DFT results

Within r²SCAN+U, BiMnGeO5 (space group C2/c) is found to have a Néel transition temperature of 31 K, a molecular-field ordering temperature of 55 K, a TCW of 35 K, a magnon band width of 13 meV, a maximum magnon propagation speed of 1.6 km/s and a smallest spin wave velocity of 0.74 km/s.

CuAs3O8 (space group C2/m) was studied in r²SCAN with spin–orbit coupling (remark: The undoped crystal's own electrons and holes change the coefficient by 10 μV/K or more up to 10²⁰ per cm³ at 300 K, up to 10²¹ at 600 K and up to 10²¹ at 900 K, and the second set's often at heavier doping and lower temperature too. Those values, of which some even have their sign reversed, hang on the gap, and on giving electrons and holes the same relaxation time. r2SCAN usually makes a gap too narrow. HSE06 gives these bands a gap of 0.96 eV; The holes are so heavy that they may hop rather than move in bands, which the calculation assumes), where its intrinsic σ/τ along the most conductive axis at 300 K equals 1.0 ×10¹⁸ per Ω m s, its intrinsic σ/τ along the most conductive axis at 600 K equals 7.0 ×10¹⁸ per Ω m s, its intrinsic σ/τ along the most conductive axis at 900 K equals 16 ×10¹⁸ per Ω m s, its undoped electrical conductivity over relaxation time along the second principal axis at 300 K equals 0.67 ×10¹⁸ per Ω m s, its undoped electrical conductivity over relaxation time along the second principal axis at 600 K equals 4.2 ×10¹⁸ per Ω m s and its undoped electrical conductivity over relaxation time along the second principal axis at 900 K equals 8.7 ×10¹⁸ per Ω m s.

Within HSE, LiZn2AlSe4 (space group I-4) is found to have a computed direct band gap of 3.024 eV, a harmonic mean of the directional hole effective masses of 0.431 m_e, a G_VRH of 24.77 GPa, an E_VRH of 64.12 GPa, a single-crystal elastic constant C11 of 72.74 GPa and a single-crystal elastic constant C12 of 42.10 GPa.

The 193Ir Mössbauer effect in MoCrIr6 (space group P-6m2) was studied in r²SCAN, where its average Mössbauer isomer shift (IS) referenced to iridium metal equals 0.55 mm/s.

Within HSE, Cs5KF6 (space group C2/m) is found to have a computed VBM–CBM gap of 7.32 eV.

Ba5Rh2Au (space group Fmmm) was studied in r²SCAN+SOC, where its DOS near EF (about ±0.4 eV) equals 0.640 states/eV per atom.

Within r²SCAN, Ta2Co3Ni(21-31) (space group R-3m) is found to have a work function Φ of 4.17 eV.

Within GGA-PBEsol, Rb3ReO4 (space group I-42m) (on the lattice of Cs3ReO4) is found to have a lowest Γ-point phonon frequency excluding acoustic modes (imaginary reported as negative) of 41.27 cm-1, a mean high-frequency relative permittivity of 3.090 and a directionally averaged long-wavelength refractive index of 1.758.